Computed values

* In5Al in P4/mmm: DFT (r2SCAN) ε_2^inter(0.5 eV) 152, ε_2^inter(0.75 eV) 102, ε_2^inter(1 eV) 65, ε_2^inter(1.25 eV) 43, ε_2^inter(1.5 eV) 32, ε_2^inter(2 eV) 12
* Ni₃Te₂ in C2/m: r2SCAN+rVV10 ε_2^inter(3 eV) 6.7, ε_2^inter(5 eV) 7.3
* Co₃Mn in P4/mmm: DFT (r2SCAN) ε_2^inter(3 eV) 16, ε_2^inter(5 eV) 6.1
* S₅Sc₇Si in Cmcm: DFT (r2SCAN) ε_2^inter(3 eV) 4.8, ε_2^inter(5 eV) 5.8
* SbSiZr in P4/nmm: DFT (r2SCAN) ε_2^inter(3 eV) 22, ε_2^inter(5 eV) 17
* Pt₃RhSi₄Y₂ in P4̄m2: DFT (r2SCAN) ε_2^inter(0.5 eV) 33, ε_2^inter(0.75 eV) 20, ε_2^inter(1 eV) 21, ε_2^inter(1.25 eV) 21, ε_2^inter(1.5 eV) 19, ε_2^inter(2 eV) 12
* Ba₂N₂PtRh in Pmmm: DFT (r2SCAN) ε_2^inter(0.5 eV) 21, ε_2^inter(0.75 eV) 11, ε_2^inter(1 eV) 10, ε_2^inter(1.25 eV) 4.7, ε_2^inter(1.5 eV) 4.6, ε_2^inter(2 eV) 3.8
* BaIn₂Sn₉ in R3̄m: DFT (r2SCAN) ε_2^inter(0.5 eV) 139, ε_2^inter(0.75 eV) 92, ε_2^inter(1 eV) 71, ε_2^inter(1.25 eV) 51, ε_2^inter(1.5 eV) 38, ε_2^inter(2 eV) 25
* CoFe₄ in I4/m: DFT (r2SCAN) ε_2^inter(0.5 eV) 24, ε_2^inter(0.75 eV) 20, ε_2^inter(1 eV) 23, ε_2^inter(1.25 eV) 23, ε_2^inter(1.5 eV) 21, ε_2^inter(2 eV) 18
* GePtSn in F4̄3m: DFT (r2SCAN) ε_2^inter(0.5 eV) 40, ε_2^inter(0.75 eV) 28, ε_2^inter(1 eV) 26, ε_2^inter(1.25 eV) 26, ε_2^inter(1.5 eV) 21, ε_2^inter(2 eV) 19
* Ti2PdPt3 in Cmmm: DFT (r2SCAN) ε_2^inter(3 eV) 25, ε_2^inter(5 eV) 8.5
* IrLa₃Mg₃Pt₂ in P6̄2m: DFT (r2SCAN) ε_2^inter(3 eV) 11, ε_2^inter(5 eV) 7.1
* CMgY₃ in Pm3̄m: DFT (r2SCAN) ε_2^inter(0.5 eV) 29, ε_2^inter(0.75 eV) 18, ε_2^inter(1 eV) 14, ε_2^inter(1.25 eV) 12, ε_2^inter(1.5 eV) 12, ε_2^inter(2 eV) 14
* BaCo2Ga9 in P6/mmm: DFT (r2SCAN) ε_2^inter(3 eV) 21, ε_2^inter(5 eV) 9.4
* Al₆Mo in Cmcm: DFT (r2SCAN) ε_2^inter(0.5 eV) 37, ε_2^inter(0.75 eV) 35, ε_2^inter(1 eV) 27, ε_2^inter(1.25 eV) 20, ε_2^inter(1.5 eV) 17, ε_2^inter(2 eV) 26
* AuBaPPd₂ in P4/nmm: DFT (r2SCAN) ε_2^inter(0.5 eV) 36, ε_2^inter(0.75 eV) 28, ε_2^inter(1 eV) 20, ε_2^inter(1.25 eV) 16, ε_2^inter(1.5 eV) 15, ε_2^inter(2 eV) 15